DFT results

Calculations on MgIr3B in P-62m, No. 189 with r2SCAN yield an E_above_hull of 10 meV/atom, a cohesive energy of 6.24 eV atom⁻¹, a N(EF) of 0.55 per eV per atom, a bare Sommerfeld coefficient of 6.50 mJ/(mol K²), a ρ of 15.19 g cm⁻³ and a formation energy E_f calculated with spin–orbit coupling (SOC) of -0.383 eV atom⁻¹.

With r2SCAN, we obtain for Sr2PdAu3Ga4 in P-4m2 an E_above_hull of 2 meV/atom, a cohesive energy of 3.61 eV atom⁻¹, a N(EF) of 0.46 per eV per atom, a bare Sommerfeld coefficient of 10.7 mJ/(mol K²), a ρ of 9.09 g cm⁻³ and a formation energy E_f calculated with spin–orbit coupling (SOC) of -0.690 eV atom⁻¹.

Calculations on BaCaPd in Pmma, No. 51 with r2SCAN+rVV10 yield an E_above_hull of 58 meV/atom, a cohesive energy of 3.38 eV atom⁻¹, a N(EF) of 0.29 per eV per atom, a bare Sommerfeld coefficient of 2.07 mJ/(mol K²) and a ρ of 4.60 g cm⁻³.

With r2SCAN, we obtain for SrLaAgSi3 in Fmmm an E_above_hull of 39 meV/atom, a cohesive energy of 4.36 eV atom⁻¹, a N(EF) of 0.46 per eV per atom, a bare Sommerfeld coefficient of 6.54 mJ/(mol K²) and a ρ of 4.99 g cm⁻³.

With r2SCAN+U, we obtain for Na3Ce2Cl8 in C2/m an E_above_hull of 79 meV/atom, a N(EF) of 0.72 per eV per atom, a bare Sommerfeld coefficient of 22.2 mJ/(mol K²) and a ρ of 2.84 g cm⁻³.

With r2SCAN, we obtain for Ca3Mg4Ga4 in Immm, No. 71 an E_above_hull of 18 meV/atom, a cohesive energy of 2.59 eV atom⁻¹, a N(EF) of 0.56 per eV per atom, a bare Sommerfeld coefficient of 14.4 mJ/(mol K²) and a ρ of 3.19 g cm⁻³.

Calculations on ordered Hf0.5Zr4.5Al in P4/mmm, No. 123 with r2SCAN yield an E_above_hull of 43 meV/atom, a cohesive energy of 5.57 eV atom⁻¹, a N(EF) of 0.95 per eV per atom, a bare Sommerfeld coefficient of 13.44 mJ/(mol K²), a ρ of 6.70 g cm⁻³ and a formation energy E_f calculated with spin–orbit coupling (SOC) of -0.172 eV atom⁻¹.

With r2SCAN+rVV10, we obtain for KAg2IrBr8 in P-1, No. 2 an E_above_hull of 38 meV/atom, a cohesive energy of 2.82 eV atom⁻¹, a N(EF) of 0.45 per eV per atom, a bare Sommerfeld coefficient of 12.6 mJ/(mol K²), a ρ of 5.41 g cm⁻³ and a formation energy E_f calculated with spin–orbit coupling (SOC) of -0.592 eV atom⁻¹.

With r2SCAN, we obtain for Sc2Mn3Si5 in Ibam an E_above_hull of 38 meV/atom, a cohesive energy of 4.62 eV atom⁻¹, a N(EF) of 0.23 per eV per atom, a bare Sommerfeld coefficient of 5.5 mJ/(mol K²) and a ρ of 4.60 g cm⁻³.

Calculations on AgIr3O9 in P21/m with r2SCAN yield an E_above_hull of 95 meV/atom, a cohesive energy of 4.43 eV atom⁻¹, a N(EF) of 0.56 per eV per atom, a bare Sommerfeld coefficient of 17.2 mJ/(mol K²), a ρ of 9.18 g cm⁻³ and a formation energy E_f calculated with spin–orbit coupling (SOC) of -0.629 eV atom⁻¹.

Calculations on LaAgSbH in P4/nmm, No. 129 with r2SCAN yield an E_above_hull of 0.0 meV/atom, a cohesive energy of 3.72 eV atom⁻¹, a N(EF) of 0.01 per eV per atom, a bare Sommerfeld coefficient of 0.08 mJ/(mol K²), a ρ of 7.55 g cm⁻³ and a formation energy E_f calculated with spin–orbit coupling (SOC) of -0.799 eV atom⁻¹.

Calculations on Li2CaMg10 in Fmmm, No. 69 with r2SCAN yield an E_above_hull of 27 meV/atom, a cohesive energy of 1.75 eV atom⁻¹, a N(EF) of 0.58 per eV per atom, a bare Sommerfeld coefficient of 17.9 mJ/(mol K²) and a ρ of 1.61 g cm⁻³.

With r2SCAN+rVV10, we obtain for La2InTe in Cmcm, No. 63 an E_above_hull of 9 meV/atom, a cohesive energy of 4.65 eV atom⁻¹, a N(EF) of 0.60 per eV per atom, a bare Sommerfeld coefficient of 5.68 mJ/(mol K²), a ρ of 6.48 g cm⁻³ and a formation energy E_f calculated with spin–orbit coupling (SOC) of -1.250 eV atom⁻¹.

Calculations on Cu2ZrIn in P63/mmc with r2SCAN yield an E_above_hull of 0.0 meV/atom, a cohesive energy of 4.25 eV atom⁻¹, a N(EF) of 0.35 per eV per atom, a bare Sommerfeld coefficient of 3.32 mJ/(mol K²) and a ρ of 8.29 g cm⁻³.

With r2SCAN, we obtain for LaAl3Ge2 in P6_3/mmc, No. 194 an E_above_hull of 112 meV/atom, a cohesive energy of 4.09 eV atom⁻¹, a N(EF) of 0.38 per eV per atom, a bare Sommerfeld coefficient of 5.34 mJ/(mol K²) and a ρ of 5.04 g cm⁻³.

With r2SCAN, we obtain for Ca2Ag3Ga4Sn in P-4m2, No. 115 an E_above_hull of 67 meV/atom, a cohesive energy of 3.06 eV atom⁻¹, a N(EF) of 0.36 per eV per atom, a bare Sommerfeld coefficient of 8.5 mJ/(mol K²), a ρ of 6.29 g cm⁻³ and a formation energy E_f calculated with spin–orbit coupling (SOC) of -0.318 eV atom⁻¹.

Calculations on Zr2Pt2In in P4/mbm, No. 127 with r2SCAN yield an E_above_hull of 14 meV/atom, a cohesive energy of 6.08 eV atom⁻¹, a N(EF) of 0.44 per eV per atom, a bare Sommerfeld coefficient of 5.15 mJ/(mol K²), a ρ of 11.7 g cm⁻³ and a formation energy E_f calculated with spin–orbit coupling (SOC) of -1.040 eV atom⁻¹.

With r2SCAN, we obtain for AgAu5Al in P4/mmm an E_above_hull of 2 meV/atom, a cohesive energy of 3.54 eV atom⁻¹, a N(EF) of 0.26 per eV per atom, a bare Sommerfeld coefficient of 4.34 mJ/(mol K²), a ρ of 14.87 g cm⁻³ and a formation energy E_f calculated with spin–orbit coupling (SOC) of -0.174 eV atom⁻¹.

Calculations on ScHf3N2 in P-3m1 with r2SCAN yield an E_above_hull of 100 meV/atom, a cohesive energy of 6.79 eV atom⁻¹, a N(EF) of 0.79 per eV per atom, a bare Sommerfeld coefficient of 11.10 mJ/(mol K²), a ρ of 10.79 g cm⁻³ and a formation energy E_f calculated with spin–orbit coupling (SOC) of -1.344 eV atom⁻¹.

With r2SCAN, we obtain for Ca4YS5 in I4/mmm, No. 139 an E_above_hull of 10 meV/atom, a cohesive energy of 5.13 eV atom⁻¹, a N(EF) of 0.15 per eV per atom, a bare Sommerfeld coefficient of 3.6 mJ/(mol K²) and a ρ of 3.02 g cm⁻³.

Calculations on Cu3OsCl8 in C222, No. 21 with r2SCAN yield an E_above_hull of 51 meV/atom, a cohesive energy of 3.16 eV atom⁻¹, a N(EF) of 0.27 per eV per atom, a bare Sommerfeld coefficient of 7.7 mJ/(mol K²), a ρ of 4.36 g cm⁻³ and a formation energy E_f calculated with spin–orbit coupling (SOC) of -0.651 eV atom⁻¹.

Calculations on TiRhPtCu in Pmmm, No. 47 with r2SCAN yield an E_above_hull of 0.0 meV/atom, a cohesive energy of 5.65 eV atom⁻¹, a N(EF) of 0.17 per eV per atom, a bare Sommerfeld coefficient of 1.64 mJ/(mol K²), a ρ of 12.32 g cm⁻³ and a formation energy E_f calculated with spin–orbit coupling (SOC) of -0.717 eV atom⁻¹.

Calculations on LaRh6Si3Sb in P-6m2, No. 187 with r2SCAN yield an E_above_hull of 76 meV/atom, a cohesive energy of 5.69 eV atom⁻¹, a N(EF) of 0.43 per eV per atom, a bare Sommerfeld coefficient of 11.0 mJ/(mol K²), a ρ of 9.20 g cm⁻³ and a formation energy E_f calculated with spin–orbit coupling (SOC) of -0.855 eV atom⁻¹.

With r2SCAN, we obtain for TaNb5Ru6 in Immm an E_above_hull of 0.0 meV/atom, a cohesive energy of 6.83 eV atom⁻¹, a N(EF) of 0.62 per eV per atom, a bare Sommerfeld coefficient of 17.6 mJ/(mol K²), a ρ of 10.98 g cm⁻³ and a formation energy E_f calculated with spin–orbit coupling (SOC) of -0.337 eV atom⁻¹.

With r2SCAN, we obtain for ordered MgIn0.5Al0.5 in Pmmm, No. 47 an E_above_hull of 49 meV/atom, a cohesive energy of 2.40 eV atom⁻¹, a N(EF) of 0.36 per eV per atom, a bare Sommerfeld coefficient of 1.70 mJ/(mol K²) and a ρ of 3.81 g cm⁻³.

Calculations on ZrCo5B2 in Immm with r2SCAN yield an E_above_hull of 157 meV/atom, a cohesive energy of 5.46 eV atom⁻¹, a N(EF) of 0.59 per eV per atom, a bare Sommerfeld coefficient of 11.04 mJ/(mol K²) and a ρ of 7.98 g cm⁻³.

With r2SCAN, we obtain for CaPdSi3 in I4mm, No. 107 an E_above_hull of 45 meV/atom, a cohesive energy of 4.56 eV atom⁻¹, a N(EF) of 0.29 per eV per atom, a bare Sommerfeld coefficient of 3.45 mJ/(mol K²) and a ρ of 4.36 g cm⁻³.

Calculations on LaNi2In3 in P6/mmm with r2SCAN yield an E_above_hull of 49 meV/atom, a cohesive energy of 3.80 eV atom⁻¹, a N(EF) of 0.39 per eV per atom, a bare Sommerfeld coefficient of 5.52 mJ/(mol K²) and a ρ of 8.21 g cm⁻³.

With r2SCAN+rVV10, we obtain for Ca4ScSe5 in I4/mmm, No. 139 an E_above_hull of 46 meV/atom, a cohesive energy of 4.85 eV atom⁻¹, a N(EF) of 0.22 per eV per atom, a bare Sommerfeld coefficient of 5.1 mJ/(mol K²) and a ρ of 4.08 g cm⁻³.

Calculations on Sc10Bi3Te3 in P-62m, No. 189 with r2SCAN yield an E_above_hull of 75 meV/atom, a cohesive energy of 4.18 eV atom⁻¹, a N(EF) of 0.50 per eV per atom, a bare Sommerfeld coefficient of 18.7 mJ/(mol K²), a ρ of 6.43 g cm⁻³ and a formation energy E_f calculated with spin–orbit coupling (SOC) of -0.783 eV atom⁻¹.

Calculations on CaCo4Sn2Ge4 in I-42m, No. 121 with r2SCAN yield an E_above_hull of 34 meV/atom, a cohesive energy of 4.10 eV atom⁻¹, a N(EF) of 0.38 per eV per atom, a bare Sommerfeld coefficient of 9.8 mJ/(mol K²), a ρ of 7.45 g cm⁻³ and a formation energy E_f calculated with spin–orbit coupling (SOC) of -0.191 eV atom⁻¹.

With r2SCAN, we obtain for Y3Ir2Si4 in C2/m, No. 12 an E_above_hull of 46 meV/atom, a cohesive energy of 6.04 eV atom⁻¹, a N(EF) of 0.55 per eV per atom, a bare Sommerfeld coefficient of 11.70 mJ/(mol K²), a ρ of 7.17 g cm⁻³ and a formation energy E_f calculated with spin–orbit coupling (SOC) of -1.003 eV atom⁻¹.